At the r2SCAN+rVV10 level, tetragonal intermetallic Hf5MnRh4(110) surface (P4/mmm) (d_slab = 9.0 Å) shows a spin polarization P close to the Fermi level of 1.50 % and a largest local spin magnetic moment μ_spin of 3.601 μ_B. At the PBEsol level, tetragonal intermetallic Eu2Zn7Al (P-4m2) (ε_[110] = +2%, uniaxial) shows a spin polarization P close to the Fermi level of 57.33 %, a largest local spin magnetic moment μ_spin of 6.736 μ_B and a σ (uniaxial, tension positive) of 1.212 GPa.